Within r²SCAN, Sc3HfAl8 (P3m1) is found to have a distance to the convex hull of 12 meV per atom, an energy of cohesion of 4.45 eV per atom, a DOS(EF) of 0.47 per eV per atom, a γ_bare of 13.2 mJ/(mol K²), a ρ_calc of 4.14 g cm⁻³ and a spin-orbit-corrected formation energy per atom of -0.514 eV per atom.